{"compound": "PtP2", "space_group": "Pnnm, no. 58", "system": "at T = 600 K", "method": "r2SCAN", "frequency ω at which the normalized cumulative κL reaches 50% [cm⁻¹]": 88, "frequency ω at which the normalized cumulative κL reaches 90% [cm⁻¹]": 148}
{"compound": "Ba6TeSe2S3", "space_group": "C2/m, no. 12", "system": "at T = 600 K", "method": "r2SCAN+rVV10", "frequency ω at which the normalized cumulative κL reaches 50% [cm⁻¹]": 36, "frequency ω at which the normalized cumulative κL reaches 90% [cm⁻¹]": 78}
{"compound": "Tb2GeB2O8", "space_group": "Pbcn, no. 60", "system": "at T = 600 K", "method": "r2SCAN", "frequency ω at which the normalized cumulative κL reaches 50% [cm⁻¹]": 59, "frequency ω at which the normalized cumulative κL reaches 90% [cm⁻¹]": 428}
{"compound": "MgFeF6", "space_group": "P-1, no. 2", "system": "at T = 300 K", "method": "r2SCAN+U", "frequency ω at which the normalized cumulative κL reaches 50% [cm⁻¹]": 72, "frequency ω at which the normalized cumulative κL reaches 90% [cm⁻¹]": 291}
{"compound": "Gd6IrO12", "space_group": "R-3, no. 148", "system": "at T = 600 K", "method": "r2SCAN", "frequency ω at which the normalized cumulative κL reaches 50% [cm⁻¹]": 52, "frequency ω at which the normalized cumulative κL reaches 90% [cm⁻¹]": 141}
{"compound": "Ag2TiI6O18", "space_group": "R-3", "system": "at 300 K", "method": "r2SCAN", "frequency ω at which the normalized cumulative κL reaches 50% [cm⁻¹]": 32, "frequency ω at which the normalized cumulative κL reaches 90% [cm⁻¹]": 326}
{"compound": "CuSeO4", "space_group": "C2/c, no. 15", "system": "at T = 300 K", "method": "r2SCAN", "frequency ω at which the normalized cumulative κL reaches 50% [cm⁻¹]": 49, "frequency ω at which the normalized cumulative κL reaches 90% [cm⁻¹]": 184}
{"compound": "CaPO3", "space_group": "P21/c, no. 14", "system": "at T = 300 K", "method": "r2SCAN", "frequency ω at which the normalized cumulative κL reaches 50% [cm⁻¹]": 55, "frequency ω at which the normalized cumulative κL reaches 90% [cm⁻¹]": 132}
{"compound": "MgZnMn2O6", "space_group": "R3", "system": "at 300 K", "method": "r2SCAN+U", "frequency ω at which the normalized cumulative κL reaches 50% [cm⁻¹]": 69, "frequency ω at which the normalized cumulative κL reaches 90% [cm⁻¹]": 213}
{"compound": "α-ThCl4", "system": "at T = 300 K", "method": "r2SCAN+rVV10", "frequency ω at which the normalized cumulative κL reaches 50% [cm⁻¹]": 29, "frequency ω at which the normalized cumulative κL reaches 90% [cm⁻¹]": 80}
{"compound": "ZnMnO3", "space_group": "R-3", "system": "at 300 K", "method": "r2SCAN+U", "frequency ω at which the normalized cumulative κL reaches 50% [cm⁻¹]": 72, "frequency ω at which the normalized cumulative κL reaches 90% [cm⁻¹]": 213}
{"compound": "Lu15ScO24", "space_group": "C2, no. 5", "system": "at T = 600 K", "method": "r2SCAN", "frequency ω at which the normalized cumulative κL reaches 50% [cm⁻¹]": 49, "frequency ω at which the normalized cumulative κL reaches 90% [cm⁻¹]": 95}